Computed values

formula, symmetry, case, method, remark, result
Cd2SnGeP4, "I-4, No. 82", "Sn vacancy, in the growth that favours it most", r2SCAN with HSE06 band edges, further charges may be stable, defect formation energy at the valence band maximum (q = +2) 1.08 eV; defect formation energy at the valence band maximum (q = +1) 1.48 eV; defect formation energy at the valence band maximum (q = 0) 1.88 eV; defect formation energy at the valence band maximum (q = -1) 3.47 eV; defect formation energy at the valence band maximum (q = -2) 4.93 eV; defect formation energy at the valence band maximum (q = -3) 6.98 eV
La2HfO5, "Pnma, No. 62", -, r²SCAN, -, max. polar LO freq. 659 1/cm
Mo2RuTe4(0 1 0) slab, "P-1, No. 2", 13.9 Å film, HSE, -, calculated smallest direct gap 0.733 eV
Ba2CaTe3, "P-3m1, No. 164", -, SevenNet-l3i5 (machine-learned potential), -, volume 40.0 Å³/atom
wurtzite ZnO, -, substitutional Sn impurity at the Zn site next to interstitial H, HSE, -, magnetic moment (q = +1) 0 Bohr magnetons
Ag3BiSe4, "Pc, No. 7", -, r²SCAN, -, DOS near EF (about ±0.4 eV) 0.591 states/eV per atom
Ba2CaMnSe4, "P2/m, No. 10", -, r²SCAN, -, theoretical density 4.84 g/cm^3; energy relative to competing phases 140 meV per atom; energy of cohesion 4.33 eV atom⁻¹
HfV6P4, P-6m2, -, r²SCAN, -, hafnium 5d density of states at the Fermi energy per eV per hafnium atom 0.46; vanadium 3d density of states at the Fermi energy per eV per vanadium atom 0.82; phosphorus 3p density of states at the Fermi energy per eV per phosphorus atom 0.079
Ce(HSeO3)(SeO3), Pca21, -, r2SCAN+rVV10, -, saturation magnetic polarisation Js 0.042 T
KCdSbCl6, "P312, No. 149", -1% biaxial strain in the (0001) plane, HISS+SOC, -, calculated energy gap 4.39 eV
Ca5CrN5, Pbcm, -, r2SCAN shifted to the HSE06 gap, -, calculated excess of the optical onset over the energy gap 0.05 eV; direct absorption onset at α = 10 μm⁻¹ 1.77 eV; absorption coefficient at 589 nm from direct transitions 13 per μm; ideal solar cell efficiency for a 0.5 μm thick absorber with direct absorption only 26.7 %
YMoSn, "P4/nmm, No. 129", -, SevenNet-l3i5 (machine-learned potential), doubtful: it relaxed to a cell whose proportions differ from the given one's by over 8%, lowest ω_opt(Γ) (< 0 if imaginary) -86.86 1/cm